Calculated properties

| compound | symmetry | method | remark | result |
|---|---|---|---|---|
| Ni$_{2}$MgTb | Fm$\bar{3}$m | DFT (r2SCAN) | 4f levels left out | calculated energy gap 0.00 eV |
| PdNi2Sn | Fm-3m | SevenNet-l3i5 (machine-learned potential) | - | elastic stiffness coefficient c$_{11}$ 126.5 GPa; elastic stiffness coefficient c$_{12}$ 145.9 GPa; elastic stiffness coefficient c$_{44}$ 55.71 GPa |